Simulation summary

| compound | symmetry | system | method | remark | calculated energy gap [eV] | measured |
|---|---|---|---|---|---|---|
| triclinic VSe₂Br₂ | P1̄ | - | HSE06 hybrid DFT | - | 2.1 | - |
| thortveitite (Sc₂Si₂O₇) | C2/m | under 3 GPa pressure | DD-RSH-CAM | - | 8.7 | - |
| rhombohedral NbInO₃ | R3m | - | HSE06 hybrid DFT | - | 1.3 | - |
| orthorhombic AlRu₆Si₅ | Immm | - | r2SCAN meta-GGA | - | 0.0 | - |
| trigonal Co₃Ru₆Mo | P3m1 | (101̄0) plane strained biaxially by +3% | HSE06 hybrid DFT | - | 0.0 | - |
| orthorhombic HgPbSe₂ | Amm2 | under 2 GPa pressure | r2SCAN+rVV10 | - | 0.0 | - |
| rhombohedral ZnMgSe₂ | R3m | under 3 GPa pressure | DD-r2SCANH | - | 3.5 | - |
| tetragonal PbMgP₂ | I4̄2d | +2.4% [001] uniaxial strain | r2SCANh | - | 1.2 | - |
| tetragonal Al₈Ru₂Ni₃Rh₃ | P4/mmm | (001) plane strained biaxially by -0.5% | HISS | - | 0.0 | - |
| tetragonal Ga₂CuPdCa | I4̄m2 | under 2.5 GPa pressure | DFT (PBEsol) | doubtful: it relaxed to a cell whose proportions differ from the given one's by over 8% | 0.0 | - |
| CuSiO | P-1 | - | r2SCAN meta-GGA | - | 0.0 | - |
| triclinic BaLa₂ThB₄O₁₂ | P1̄ | - | r2SCAN meta-GGA | - | 4.8 | - |
| cubic Ir₃Cr | Pm3̄m | (110) plane strained biaxially by +1.5% | v2-sregTM | - | 0.0 | - |
| hexagonal ZnTlF₃ | P6₃/mmc | - | HSE06 hybrid DFT | - | 5.6 | - |
| β-Al2Te3 | P21/c | - | HSE06 hybrid DFT | - | 2.5 | Al2Te3 (phase not stated): band gap 2.5 eV |
| trigonal YCaNaCl₆ | P3̄1c | - | HSE06 hybrid DFT | - | 6.3 | - |
| La2Pt | Cmc21 | - | r2SCAN meta-GGA | - | 0.0 | - |
| orthorhombic NbTiNdO₆ | Pna2₁ | - | r2SCANh | 4f levels left out | 4.4 | - |
| rhombohedral GaIn₃P₂Sb₂ | R3m | (0001) plane strained biaxially by +2.4% | SG4 | - | 0.0 | - |
| monoclinic TiNbCN | P2/m | - | HSE06 hybrid DFT | - | 0.0 | - |
| rhombohedral Pb₄BaCl₁₀ | R3̄m | - | HSE06 hybrid DFT | - | 4.6 | - |
| tetragonal PtFe₃Ti₄ | P4/mmm | - | r2SCAN meta-GGA | - | 0.0 | - |
| triclinic MoHf₂O₆ | P1̄ | - | r2SCAN+U | - | 1.5 | - |
| monoclinic AuRh₃Ta₂ | Pm | - | HSE06 hybrid DFT | - | 0.0 | - |